TiNbWRu₃ (P4mm); TM; cell volume V (Z = 1): 89.75 Å³
CaTi₂SnO₆ (Pmc2₁); hybrid DFT (HSE06); volume of the conventional unit cell (Z = 2): 238.0 Å³; volume per atom: 11.90 Å³
CaNiIn₆ (P4/mmm); DFT (r2SCAN); volume of the unit cell (Z = 1): 194.1 Å³
rock-salt ScSb (Fm-3m); DFT (r2SCAN); unit cell volume: 203.5 Å³; number of atoms in the cell: 8; volume per atom: 25.44 Å³
InAl2BP4 (R3m); DFT (PBEsol); unit-cell volume (hexagonal axes): 463.9 Å³; number of atoms in the cell: 24
KMgLaH₆ (P3m1); DFT (r2SCAN); cell volume V (9 atoms): 105.3 Å³
MgCd₇O₈ (Pm); MACE-MPA-0 (machine-learned potential); conventional cell volume (16 atoms): 261.8 Å³; volume per atom: 16.36 Å³
InCu₂AuSn₂ (I4mm); DFT (PBEsol); unit cell volume (12 atoms): 229.0 Å³
Sr₃ZrTiRuO₉ (P3m1); DFT (PBEsol); volume of the unit cell: 187.8 Å³; number of atoms in the cell: 15
Ca₂In₂Se₅ (P-3m1); DFT (LDA); volume of the conventional unit cell (9 atoms): 242.3 Å³
C15 MgCu₂; DFT (r2SCAN); unit-cell volume: 337.0 Å³; number of atoms in the cell: 24
Zr₄CoAg (I422); DFT (PBEsol); unit cell volume: 229.0 Å³; number of formula units Z: 2
FeF₂ (Pbca); r2SCAN+U; unit cell volume: 135.5 Å³; number of atoms in the cell: 12; volume per atom: 11.29 Å³
MgHfB₄ (Pmmm); SevenNet-0 (machine-learned potential); volume of the conventional unit cell (6 atoms): 59.01 Å³
Na₃Ba₂NbP₄ (P-3m1); hybrid DFT (HSE06); unit cell volume (20 atoms): 554.6 Å³
Ir₂Pd₃ (C2/m); DFT (LDA); cell volume (Z = 2): 139.9 Å³
grossular (Ca₃Al₂Si₃O₁₂); DFT (r2SCAN); volume of the conventional unit cell (160 atoms): 1662 Å³; volume per atom: 10.39 Å³
Al₄Si₃P₈ (P3m1); DFT (r2SCAN); unit cell volume (Z = 1): 298.1 Å³
orthorhombic perovskite BaTiO₃; rigid-ion Morse (force field) (remark: doubtful); unit cell volume (Z = 2): 128.3 Å³
Tl₂SrMoO₅ (I4mm); DFT (r2SCAN); volume of the conventional unit cell: 321.7 Å³; number of formula units Z: 2
Ca₂GaSe₄ (P2₁/c); rev-vdW-DF2; conventional cell volume: 1453 Å³; number of formula units Z: 8
CuAgGeS₂Te (Cm); r2SCANh; volume of the conventional unit cell: 274.9 Å³; number of atoms in the cell: 12
Mg₂ZnCdS₄ (I-4); PET-MAD-S 1.6 (machine-learned potential); cell volume: 359.5 Å³; number of atoms in the cell: 16
Cu₂Ge₃Se₅ (R-3m); DFT (PBEsol); unit-cell volume (hexagonal axes, Z = 3): 562.8 Å³